| crystal | symmetry | method | result |
|---|---|---|---|
| Ba₄CaO₅ | I4/mmm | PET-OMat-S+D3(BJ) (machine-learned potential) | unit cell volume 405.3 Å³; number of atoms in the cell 20; volume per atom 20.26 Å³ |
| BiThTe | Immm | r2SCAN+rVV10 | unit cell volume (12 atoms) 403.8 Å³; volume per atom 33.65 Å³ |
| In₂AlAsP₂ | P2 | r2SCAN+rVV10 | volume of the unit cell (Z = 12) 1760 Å³ |
| WFe₂Ni | P4/mmm | PET-OMat-S (machine-learned potential) | unit cell volume (4 atoms) 47.00 Å³; volume per atom 11.75 Å³ |
| SrRh2P4 | I4/mmm | r2SCAN meta-GGA | cell volume V (14 atoms) 256.9 Å³ |
| Rb3LuCl6 | R-3 | SevenNet-0 (machine-learned potential) | unit-cell volume (hexagonal axes) 1062 Å³; number of formula units Z 3 |
| Ge₂BiSb₃Te₈ | C222 | PET-MAD-S 1.6 (machine-learned potential) | unit cell volume (28 atoms) 902.0 Å³; volume per atom 32.22 Å³ |
| ZrIr2Zn | P4/mmm | DFT-LDA | unit-cell volume (Z = 1) 59.54 Å³; volume per atom 14.88 Å³ |
| SrMoF₆ | C2/m | DFT (PBEsol) | unit cell volume 229.9 Å³; number of formula units Z 2; volume per atom 14.37 Å³ |
| Y₄GeTe₃ | Cmmm | r2SCAN+rVV10 | cell volume V (16 atoms) 452.6 Å³ |
| Ti₃Ir₂NiGa₃ | P-62m | r2SCAN+rVV10 | conventional cell volume 129.7 Å³; number of atoms in the cell 9 |
| GdCu₃(OH)₆Cl₃ | P-3m1 | r2SCAN meta-GGA | conventional cell volume 224.8 Å³; number of formula units Z 1 |
| Mg3Au | P63/mmc | EAM (force field) | unit-cell volume (8 atoms) 181.7 Å³ |
| Al₃GaH₁₂ | R-3m | r2SCAN meta-GGA | unit cell volume (hexagonal axes) 553.9 Å³; number of atoms in the cell 48 |
| Pb₄CdS₅ | I4/m | TM | unit cell volume 499.6 Å³; number of formula units Z 2; volume per atom 24.98 Å³ |
| LuCo4Ga | F-43m | DFT (PBEsol) | volume of the unit cell (Z = 4) 308.0 Å³ |